First-principles data

Compound  Space group  Functional  Result  experiment
LiFe3Cr2O8  #44  r2SCAN+U  mass density 4.65 g/cm3; energy relative to the most stable decomposition products 28 meV per atom  -
BaPt2Sb2  #129  r²SCAN  mass density 10.52 g/cm3; energy relative to the most stable decomposition products -26 meV per atom; cohesion energy 4.59 eV atom⁻¹; density of states at the Fermi energy 0.55 per eV per atom  -
Cs2VSbO6  #11  r²SCAN  mass density 4.60 g/cm3; energy relative to the most stable decomposition products -9 meV per atom; cohesion energy 4.74 eV atom⁻¹  -
LiRuO3  #161  r²SCAN  mass density 5.39 g/cm3; energy relative to the most stable decomposition products -13 meV per atom; cohesion energy 4.75 eV atom⁻¹  -
NaScTi2O6  P21/m  r²SCAN  mass density 4.16 g/cm3; energy relative to the most stable decomposition products 24 meV per atom; cohesion energy 6.41 eV atom⁻¹  -
KSb4F13  #82  r²SCAN  mass density 4.42 g/cm3; energy relative to the most stable decomposition products -11 meV per atom; cohesion energy 3.83 eV atom⁻¹  density 4.32 g/cm³ (measured density)
YCoB  #129  GGA-PBE  mass density 5.55 g/cm3; energy relative to the most stable decomposition products -13 meV per atom; cohesion energy 5.65 eV atom⁻¹; density of states at the Fermi energy 0.55 per eV per atom  -
BaMnRuSb2  #129  r²SCAN  mass density 6.72 g/cm3; cohesion energy 3.96 eV atom⁻¹; density of states at the Fermi energy 0.28 per eV per atom  -
TlYI4  #2  r²SCAN  mass density 4.93 g/cm3; energy relative to the most stable decomposition products 38 meV per atom; cohesion energy 3.19 eV atom⁻¹  -
CsMg2AuBi2  #139  r2SCAN+rVV10  mass density 6.25 g/cm3; energy relative to the most stable decomposition products 127 meV per atom; cohesion energy 2.61 eV atom⁻¹  -
KN3  R-3m  r2SCAN+rVV10  mass density 1.71 g/cm3; energy relative to the most stable decomposition products 43 meV per atom; cohesion energy 4.03 eV atom⁻¹  KN3 (body-centred tetragonal, I4/mcm): density 2.04 g/cm³
ThCo4Sb  #216  r²SCAN  mass density 10.21 g/cm3; cohesion energy 4.50 eV atom⁻¹  -
CrP2O7  #5  r2SCAN+rVV10  mass density 3.50 g/cm3; energy relative to the most stable decomposition products 18 meV per atom; cohesion energy 5.36 eV atom⁻¹; density of states at the Fermi energy 0.17 per eV per atom  -
Cu3ScGa2O6  #12  GGA-PBEsol  mass density 5.669 g/cm3; mean distance to the closest neighbouring atom 1.885 Å; length of lattice vector a 5.285 Å; lattice parameter b 9.154 Å; cell parameter along the c axis 5.972 Å; β angle of the conventional unit cell 107.2 deg  -
CrMoO6  #6  r2SCAN+U  mass density 3.37 g/cm3; energy relative to the most stable decomposition products 73 meV per atom  -
lanthanum monotelluride (LaTe)  #194  r²SCAN  mass density 6.325 g/cm3; mean distance to the closest neighbouring atom 3.277 Å; length of lattice vector a 4.488 Å; cell parameter along the c axis 8.022 Å; average distance from the Te site to its 6 nearest neighbors 3.277 Å  LaTe (cubic, Fm-3m): density 6.68 g/cm³ (theoretical density)
Hf2TiCS2  #160  r²SCAN  mass density 8.94 g/cm3; cohesion energy 6.68 eV atom⁻¹; density of states at the Fermi energy 0.083 per eV per atom  -
NaMnSi2O6  #15  r²SCAN  mass density 3.60 g/cm3; energy relative to the most stable decomposition products -15 meV per atom; cohesion energy 5.74 eV atom⁻¹  density 3.51 g/cm³ (clinopyroxene)
potassium manganese chloride (KMnCl3)  #62  r²SCAN  mass density 2.72 g/cm3; energy relative to the most stable decomposition products -16 meV per atom; cohesion energy 3.50 eV atom⁻¹  KMnCl3 (tetragonal perovskite): density 2.67 g/cm³ (flotation in toluene)
Na3Ni2SbO6  #70  r²SCAN  mass density 5.26 g/cm3; energy relative to the most stable decomposition products 18 meV per atom; cohesion energy 4.31 eV atom⁻¹  -
Sb4Te3Se3  #8  rev-vdW-DF2  mass density 6.09 g/cm3; energy relative to the most stable decomposition products 4 meV per atom  -
TaMoSe  P4/nmm  r2SCAN+rVV10  mass density 10.74 g/cm3; energy relative to the most stable decomposition products 159 meV per atom; cohesion energy 6.08 eV atom⁻¹; density of states at the Fermi energy 0.57 per eV per atom  -
Dy3Tl2  #127  GGA-PBE  mass density 10.20 g/cm3; energy relative to the most stable decomposition products 53 meV per atom; density of states at the Fermi energy 1.01 per eV per atom  -
Tl2ZrSnS4  #15  r²SCAN  mass density 6.12 g/cm3; energy relative to the most stable decomposition products 8 meV per atom; cohesion energy 4.12 eV atom⁻¹  -